Compound; Space group; Method; Result
Al2MnAg; P4/mmm; PBE; unit cell volume (Z = 1) 59.37 Å³
Nb-Zn compound Nb3Zn; Pm-3n, cubic; PBEsol; "volume of the unit cell 133.2 Å³; number of formula units Z 2"
Sr3SeS2; Immm; r2SCAN+rVV10; volume of the unit cell (Z = 2) 339.2 Å³
Sr-Mg compound Sr3Mg2; P4/mmm, tetragonal; r²SCAN; unit cell volume (Z = 2) 409.0 Å³
Ti4SiC2As; P-6m2; HISS+SOC; unit-cell volume (Z = 1) 101.7 Å³
strontium rhodium phosphide SrRhP; P-6m2, hexagonal; HSE06; unit-cell volume (Z = 1) 64.20 Å³
C3PbSi3Sn; Pm, monoclinic; PBEsol; "cell volume 125.7 Å³; number of formula units Z 1"
NaYSSe; R3m; PBEsol; volume of the conventional unit cell (hexagonal axes, 12 atoms) 280.9 Å³